1. vanadium trifluoride [R3̄c, #167]: r²SCAN+rVV10 net moment 2.0 μB/formula unit
2. Fe₂Co₃Ag₃ [P4mm, #99]: PBE (remark: another spin order may be lower) total magnetic moment per formula unit 10.29 μB
3. CrSb2 [Pnnm]: TPSS (remark: not the ground state) total spin moment per formula unit 2.00 μB
4. LiTaOF4 [Cc]: r²SCAN total spin moment 0.00 μB/formula unit
5. OsZnSi [Fdd2]: r²SCAN magnetic moment per formula unit 0.00 μB
6. Li₂MnTeO₆ [P3̄1c, #163]: r²SCAN+U magnetic moment 0.00 μB per formula unit
7. LiTlMnCl₆ [P312, #149]: r²SCAN+U+rVV10 net moment per formula unit 0.00 μB
8. V₃W₅Cu₂ [P4mm, #99]: r²SCAN net moment per formula unit 0.00 μB
9. YTaF8 [C2/c]: r²SCAN+rVV10 magnetic moment 0.00 μB per formula unit
10. SrIrCl₆ [C2/m, #12]: r²SCAN+rVV10 magnetic moment per formula unit 1.00 μB
11. Ag₄PbSI₄ [P6₃mc, #186]: r²SCAN total magnetic moment 0.00 μB per formula unit
12. LiPrO₂ [P2₁/c, #14]: r²SCAN (remark: 4f moments left out) magnetic moment per formula unit 0.00 μB